First-principles data

Ru2MnAl (space group P4/mmm) / r2SCAN / energy above the convex hull 24 meV per atom / crystal binding energy relative to isolated atoms 5.32 eV atom⁻¹ / N(EF) 0.60 per eV per atom / bare Sommerfeld coefficient 5.68 mJ/(mol K²) / crystallographic density Dx 8.90 g/cm^3